DFT results

[LAK] zinc-blende GaP: volume of the unit cell = 168.1 Å³, number of formula units Z = 4
[MACE-MPA-0 (machine-learned potential)] Si2CGe [P-4m2, no. 115] (remark: doubtful: it relaxed to a cell whose proportions differ from the given one's by over 8%): conventional cell volume = 59.43 Å³, number of formula units Z = 1
[DFT (PBE)] Ag3Au [R-3m, no. 166]: unit cell volume (hexagonal axes) = 214.0 Å³, number of formula units Z = 3
[HISS+SOC] MgAs2O6 [C2/m, no. 12]: unit cell volume = 221.7 Å³, number of atoms in the cell = 18, volume per atom = 12.31 Å³
[PET-OMat-S (machine-learned potential)] Ti3MoC4 [I4/mmm]: unit cell volume (Z = 2) = 162.8 Å³, volume per atom = 10.18 Å³
[r2SCAN meta-GGA] Ru3Nb2Y [P4/mmm, no. 123]: unit cell volume (Z = 1) = 103.6 Å³, volume per atom = 17.27 Å³
[r2SCAN meta-GGA] C15 HfFe2 [Fd-3m]: unit-cell volume (24 atoms) = 345.4 Å³, volume per atom = 14.39 Å³
[MACE-MPA-0 (machine-learned potential)] LuSrSb [I4/mmm, no. 139]: volume of the conventional unit cell (Z = 4) = 387.8 Å³
[DFT (PBEsol)] In2Si2O7 [P21/c, no. 14]: unit cell volume = 262.0 Å³, number of atoms in the cell = 22
[DFT-LDA] Mg4SeTe3 [P4mm, no. 99]: unit cell volume = 216.6 Å³, number of atoms in the cell = 8
[DFT (PBEsol)] Sr2SeO [P4/mmm, no. 123]: unit-cell volume = 97.34 Å³, number of atoms in the cell = 4, volume per atom = 24.33 Å³
[r2SCAN meta-GGA] ZrSeS [P3m1, no. 156]: unit cell volume (3 atoms) = 76.29 Å³
[OFR2] Sn3Ag [R-3m, no. 166]: unit cell volume (hexagonal axes, Z = 3) = 301.2 Å³
[AM05] In3BPSb3 [R3m, no. 160]: conventional cell volume (hexagonal axes, 24 atoms) = 685.5 Å³
[r2SCAN+D4] BC6N [P2221, no. 17]: unit cell volume (16 atoms) = 91.52 Å³
[r2SCAN+rVV10] Zn2AlO6As [Cmcm, no. 63]: volume of the unit cell (80 atoms) = 832.0 Å³
[PET-OMAD-S (machine-learned potential)] GaInNSb [Pm, no. 6]: conventional cell volume = 174.0 Å³, number of atoms in the cell = 8, volume per atom = 21.75 Å³
[PET-OMat-S (machine-learned potential)] Co2Fe2Mn [C2/m, no. 12]: unit cell volume = 115.5 Å³, number of formula units Z = 2
[HSE06 hybrid DFT] RuCs2ClBr5 [I4mm, no. 107]: conventional cell volume = 649.2 Å³, number of formula units Z = 2, volume per atom = 36.07 Å³
[DFT (PBE)] Al2Be2O5 [C2/c, no. 15]: unit cell volume (Z = 4) = 295.6 Å³
[r2SCAN+rVV10] BiIr2Sb5 [C2/m, no. 12]: volume of the unit cell (32 atoms) = 819.8 Å³, volume per atom = 25.62 Å³
[r2SCAN meta-GGA] wolframite TaInO4: cell volume (Z = 2) = 145.3 Å³
[r2SCAN meta-GGA] V4Hf4Si3Ge [Amm2, no. 38]: conventional cell volume = 383.6 Å³, number of atoms in the cell = 24
[HSE06 hybrid DFT] Cd3HgSeTe3 [Cm, no. 8]: volume of the unit cell = 540.0 Å³, number of atoms in the cell = 16
[DFT-LDA] Pb8SeSTe6 [P-1, no. 2]: cell volume (16 atoms) = 486.0 Å³, volume per atom = 30.37 Å³
[r2SCAN+U] MoRh2O6 [P42/mnm, no. 136]: volume of the unit cell = 192.8 Å³, number of formula units Z = 2
[HSE06 hybrid DFT] MnK2Cl6 [Fm-3m, no. 225]: unit cell volume (36 atoms) = 954.6 Å³
[r2SCAN meta-GGA] K2AuSb [Cmcm]: volume of the conventional unit cell (Z = 4) = 543.7 Å³, volume per atom = 33.98 Å³
[AM05] CoTiGe2Si2 [R3m, no. 160]: conventional cell volume (hexagonal axes) = 272.1 Å³, number of formula units Z = 3
[r2SCAN+rVV10] NiAlLa2O6 [C2/m, no. 12]: volume of the conventional unit cell = 221.5 Å³, number of formula units Z = 2
[r2SCAN meta-GGA] Bi2ZnNi2Zr [P-4m2, no. 115]: cell volume V = 117.7 Å³, number of formula units Z = 1
[r2SCAN meta-GGA] Ni9Ti2Zr4 [Cm, no. 8]: cell volume (Z = 2) = 424.1 Å³